When substitutional fluorine on the oxygen site (F_O) in Na₄GeO₄ [P1̄] (crystallographic site 2i, (x, y, z) = (0.2, 0.97, 0.62)) is calculated with r2SCAN with HSE06 band edges, the unpaired electron count at charge +1 is 0.00, the unpaired electron count at charge 0 is 1 and the unpaired electron count at charge -1 is 0.00.
We ran r2SCAN with HSE06 band edges on Be on B's site in PKU-5 (Al4B6O15) (site 9b at 0.18 0.04 0.31) (remark: further charges may be stable) and found that its unpaired electron count at charge 0 is 1 and its unpaired electron count at charge -1 is 0.00.
When sulfur on the cadmium site (S_Cd) in BeCd₄S₅ [I4̄] is calculated with r2SCAN with HSE06 band edges (remark: further charges may be stable), the unpaired electron count at charge +2 is 0.00, the unpaired electron count at charge +1 is 1, the unpaired electron count at charge 0 is 0.00 and the unpaired electron count at charge -2 is 0.00.
We ran r2SCAN with HSE06 band edges on substitutional magnesium on the lanthanum site (Mg_La) in m-NbLaO₄ and found that its unpaired electron count at charge +3 is 0.00, its unpaired electron count at charge +2 is 1, its unpaired electron count at charge +1 is 0.00 and its unpaired electron count at charge -1 is 0.00.
When substitutional nitrogen on the selenium site (N_Se) in W₃Te₂Se₄ [P6̄m2] (Wyckoff site 2g, x = 0, y = 0, z = 0.41) is calculated with r2SCAN+rVV10 with HSE06 band edges, the unpaired electron count at charge 0 is 1 and the unpaired electron count at charge -1 is 0.00.
When substitutional lithium on the zinc site (Li_Zn) in LiNbO3-type ZnGeO₃ [R3c] is calculated with r2SCAN with HSE06 band edges (remark: further charges may be stable), the unpaired electron count at charge 0 is 1 and the unpaired electron count at charge -1 is 0.00.
We ran r2SCAN+rVV10 with HSE06 band edges on Co on Al's site in Ba3Al3As5 [R-3c] (site 18e at 0.27 0 0.25) and found that its unpaired electron count at charge -1 is 3 and its unpaired electron count at charge -2 is 2.
When substitutional sulfur on the oxygen site (S_O) in Ge₃O₄ [P4₂/mbc] (Wyckoff site 8g, x = 0.33, y = 0.83, z = 0.25) is calculated with r2SCAN with HSE06 band edges (remark: further charges may be stable), the unpaired electron count at charge +1 is 1, the unpaired electron count at charge 0 is 0.00, the unpaired electron count at charge -1 is 1 and the unpaired electron count at charge -2 is 0.00.